crystal & space group & functional & result \\
\hline
8H-carborundum & - & SCAN+rVV10 & cell volume V 164.6 Å³; number of atoms in the cell 16 \\
Sn$_2$CuAu & No. 44 & DFT-PBEsol & cell volume V (16 atoms) 326.8 Å³ \\